Computed values

LDA predicts that Mn2NiIn3 (space group P4/mmm) (remark: another spin order may be lower) has a net moment of 6.27 μB per formula unit.

r2SCAN+rVV10 gives Na3Se4 (space group C2) a total magnetic moment per formula unit of 0.00 μB.